Computed values

Zr5Sn3Si (space group #193) by r2SCAN -> cell volume V 383.0 Å³, number of atoms in the cell 18
BaZrS3 (space group #65) by PET-OMat-S (machine-learned potential) -> cell volume V 517.0 Å³, number of atoms in the cell 20, volume per atom 25.85 Å³
CaI2 (space group R-3m) by LDA -> cell volume V (hexagonal axes, 18 atoms) 676.8 Å³, volume per atom 37.60 Å³
CdZn2S3 (space group #44) by PBEsol -> cell volume V (12 atoms) 250.5 Å³, volume per atom 20.87 Å³
TiFe5Co3 (space group #44) by r2SCAN (remark: doubtful) -> cell volume V 214.6 Å³, number of formula units Z 2
InCuO (space group #166) by r2SCAN -> cell volume V (hexagonal axes) 601.9 Å³, number of atoms in the cell 36, volume per atom 16.72 Å³
La3YSe4 (space group #221) by PET-OMAD-S (machine-learned potential) -> cell volume V 210.1 Å³, number of atoms in the cell 8
TlPO3 (space group P-421c) by r2SCAN -> cell volume V 646.0 Å³, number of formula units Z 8
Li2V7Si4S16 (space group #6) by r2SCAN+rVV10 -> cell volume V 518.8 Å³, number of formula units Z 1, volume per atom 17.89 Å³
Sc3As2Se (space group #71) by r2SCAN -> cell volume V (12 atoms) 245.5 Å³, volume per atom 20.46 Å³
BiFe2SbO6 (space group #36) by r2SCAN -> cell volume V 540.0 Å³, number of formula units Z 4, volume per atom 13.50 Å³
KSbI4 (space group #12) by r2SCAN+D3(BJ) -> cell volume V (Z = 2) 515.3 Å³, volume per atom 42.94 Å³
Sc3S4 (space group #139) by r2SCAN -> cell volume V (Z = 2) 275.5 Å³
SrLa3Si8 (space group #21) by LDA -> cell volume V (Z = 2) 500.7 Å³
Pd3Hg (space group #139) by r2SCAN+rVV10 -> cell volume V 126.9 Å³, number of formula units Z 2, volume per atom 15.86 Å³
ScO2 (space group #12) by HSE06 -> cell volume V 125.9 Å³, number of formula units Z 4
CuCd2GaS4 (space group Cm) by r2SCAN -> cell volume V (16 atoms) 349.9 Å³
In7P5Sb2 (space group #160) by optB88-vdW -> cell volume V (hexagonal axes, Z = 3) 1240 Å³
Ti6HfV2In3 (space group #65) by HSE06 -> cell volume V 427.1 Å³, number of formula units Z 2, volume per atom 17.80 Å³
InAl3Sb4 (space group Amm2) by r2SCAN -> cell volume V 492.7 Å³, number of atoms in the cell 16
BiPt3Se5 (space group #146) by r2SCAN -> cell volume V (hexagonal axes) 598.3 Å³, number of atoms in the cell 27
CrCo5 (space group #38) by MEAM (force field) -> cell volume V 133.3 Å³, number of atoms in the cell 12
Ti2Be2C3 (space group #166) by r2SCAN -> cell volume V (hexagonal axes, Z = 3) 182.9 Å³
Sr3TiNb4O15 (space group #7) by r2SCAN -> cell volume V (Z = 2) 617.3 Å³